First-principles data

S2 W1 in Pa-3; rev-vdW-DF2; cell volume (Z = 4) 205.1 Å³
BaAg2Si2 in I4/mmm; SevenNet-l3i5 (machine-learned potential); cell volume 222.3 Å³; number of formula units Z 2; volume per atom 22.23 Å³